Simulation summary

We ran r²SCAN on a-Ni-B (40 at.% B, balance Ni) (remark: a learned potential made the glass) and found that its ρ is 7.59 g/cm³. When Fe₂SrAsP (I4mm) is calculated with r²SCAN, the mass density is 5.37 g/cm³, the formation energy ΔEcp relative to the most competing phases is 5 meV/atom, the E_coh is 4.19 eV per atom and the D(EF) is 0.10 per eV per atom. We ran r2SCAN+U on ErVO3 (Pnma) and found that its mass density is 8.05 g/cm³. When orthorhombic MgGeN₂ (Pna2₁) is calculated with r2SCAN+rVV10, the mass density is 4.44 g/cm³, the formation energy ΔEcp relative to the most competing phases is -258 meV/atom and the E_coh is 4.66 eV per atom. In the lab, MgGeN2 (Pna21) shows a density of 4.41 g/cm³ (X-ray density, X-ray powder diffraction).